With r²SCAN, we obtain for Np2O2Cl4F [Cmmm, #65] a cohesive energy of 4.93 eV/atom, a density of 5.22 g/cm³ and a formation energy with spin-orbit coupling of -2.739 eV/atom. Calculations on CdZn4S3Te2 [Imm2, #44] with r²SCAN yield a calculated band gap of 1.13 eV.